When tetragonal Sc₂PN in No. 123 (P = 4.5 GPa) is calculated with optB88-vdW, the D(E) averaged from about 0.2 eV below to about 0.2 eV above E_F is 0.075 states/eV per atom.
When V4As2CN in P-3m1 is calculated with r2SCAN+SOC, the D(E) averaged from about 0.2 eV below to about 0.2 eV above E_F is 0.705 states/eV per atom.
When a tetragonal Mg₄AlSn(101) slab in No. 123 (3.9 Å thick layer) is calculated with vdW-DF-C09, the D(E) averaged from about 0.2 eV below to about 0.2 eV above E_F is 0.548 states/eV per atom.
We ran DFT (r2SCAN) on rhombohedral Li₂MoBr₆ in No. 148 and found that its D(E) averaged from about 0.2 eV below to about 0.2 eV above E_F is 0.492 states/eV per atom, its near-E_F spin polarization is 100 % and its maximum local spin moment is 1.734 Bohr magnetons.